Calculated properties

Calculations on Vac$_{Ti}$ in TiTlLi$_3$S$_4$ (#215) with r2SCAN+rVV10 with HSE06 band edges (remark: further charges may be stable) yield a transition level above valence band (-2/-4) of 3.35 eV and a transition level below conduction band (-2/-4) of 0.25 eV.
Calculations on holes in SiO$_2$ (#227) with r2SCAN with spin–orbit coupling yield a Seebeck coefficient at 900 K (doping 1e+18 per cm³) of 847 μV/K, a Seebeck coefficient at 900 K (doping 1e+19 per cm³) of 648 μV/K, a Seebeck coefficient at 900 K (doping 1e+20 per cm³) of 450 μV/K and a Seebeck coefficient at 900 K (doping 1e+21 per cm³) of 251 μV/K.
With TM, we obtain for SnCr$_7$ (#200) a density of states within about 0.2 eV of the Fermi level of 0.964 states/eV per atom.
Calculations on Au3Al (C2/m) with r2SCAN yield a mean Bader charge (Au) of -0.65 e and a mean Bader charge (Al) of 1.96 e.
Calculations on La2Pt4AuSb3 (P-4m2) with r2SCAN yield a states at the Fermi level of 0.39 per eV per atom.
With r2SCAN+rVV10, we obtain for C14H15NO5S (Cc) a distance to the next valence band of 0.00 eV.
With r2SCAN, we obtain for Pd$_3$TaTi$_4$ (#47) a bulk modulus of 159 GPa.
Calculations on A15 AuTa$_3$ with r2SCAN yield a mean field temperature of 18 K, a Curie Weiss temperature of 18 K and a magnon bandwidth of 86 meV.
Calculations on SnTi$_2$Zr (#63) with r2SCAN yield a bulk modulus of 114 GPa.
With r2SCAN, we obtain for Ir$_3$FeZr$_2$Si$_4$ (#115) an energy of formation of -0.85 eV per atom.
Calculations on Al$_3$CuOs (#156) with r2SCAN yield an energy of formation of -0.37 eV per atom.
With r2SCAN, we obtain for zavaritskite (BiOF) (#129) a field gradient Vzz (Bi) of -27.5 ×10²¹ V/m², a field gradient's asymmetry (Bi) of 0.00, a quadrupole coupling size (Bi) of 281 MHz, a highest NQR line (Bi) of 46.8 MHz, a field gradient Vzz (O) of 1.66 ×10²¹ V/m² and a field gradient's asymmetry (O) of 0.00.
With r2SCAN, we obtain for Al$_8$HfSc$_3$ (#156) a mean Bader charge (Sc) of 1.37 e, a mean Bader charge (Hf) of 0.86 e and a mean Bader charge (Al) of -0.62 e.
Calculations on Hf$_{Zr}$ in GaZr$_2$N (#194) (1-in-16 replacement) with PET-OMat-S (machine-learned potential) yield a substitution energy of 0.08 eV.
With r2SCAN, we obtain for BeSO4 (I-4) an elastic constant (C16) of -3.5 GPa.
Calculations on Al$_2$Pt$_2$MgSc (#164) with r2SCAN yield a colour CIELAB (L*) of 77, a colour CIELAB (a*) of 3, a colour CIELAB (b*) of 8 and a colour CIELAB (C*) of 9.